Computed values

According to PBE+U, Mn3O5 (space group P-1) has a total spin moment of 11.00 μB/formula unit. According to HSE06 hybrid DFT, NiTi4Ge3 (space group I4/mcm) has a magnetic moment of 3.70 μB per formula unit.